Computed values

Q: What does HSE give for Ag<sub>2</sub>MgGaS<sub>4</sub> (space group #82)?
A: The calculated band gap in one spin channel is 2.88 eV.

Task: estimate the HSE result for CeCr<sub>4</sub>S<sub>8</sub> (space group #166) (remark: HSE06 closes the semilocal gap, though in our runs on magnetic salts it nearly always widened so narrow a gap, so its electrons may have settled in another state).
Answer: calculated band gap in one spin channel 2.40 eV